Calculated properties

Task: estimate the r2SCAN result for ScMg2SbO6 in R-3.
Answer: unit cell volume (hexagonal axes, 30 atoms) 343.2 Å³ and volume per atom 11.44 Å³

Task: estimate the GAM result for Al4GaInSb6 in Cm.
Answer: conventional cell volume (Z = 2) 771.0 Å³ and volume per atom 32.12 Å³

Q: What does PBEsol give for perovskite NiLaO3 in R-3c?
A: The cell volume (hexagonal axes, Z = 6) is 328.2 Å³.

Q: What does SevenNet-0 (machine-learned potential) give for V2CaSrO6 in P4/mmm?
A: The unit cell volume is 116.8 Å³ and the number of formula units Z is 1.

Q: What does Stillinger-Weber (force field) give for Zn8SeTe7 in Pmm2?
A: The cell volume is 441.9 Å³, the number of formula units Z is 1 and the volume per atom is 27.62 Å³.

Task: estimate the PBEsol result for SrZnO2 (strontium zinc oxide) in P3121.
Answer: unit cell volume (Z = 3) 179.7 Å³

Q: What does r2SCAN+rVV10 give for Ga2Ir3Fe3B in Fmm2?
A: The cell volume V is 461.2 Å³ and the number of formula units Z is 4.

Task: estimate the PBEsol result for Al3BP4 in Pmm2.
Answer: cell volume (Z = 1) 143.9 Å³